compound & symmetry & theory & SCPH vibrational entropy S$_{vib}$ at 600 K (r2SCAN-corrected potential) [J/(mol K)] & SCPH lattice vibrational free energy at 600 K (r2SCAN-corrected machine-learned force field) [meV per atom] & V(600 K) from SCPH with an ML potential corrected to r²SCAN [Å³/atom] & anharmonicity score σ^A at 600 K from SCPH using an r2SCAN+rVV10-corrected MLIP \\
\hline
AlS & R3m & self-consistent phonons (a learned potential corrected by r2SCAN+rVV10, on DFT's structure as the potential relaxed it when warm) & 77.6 & -78.3 & 22.30 & 0.274 \\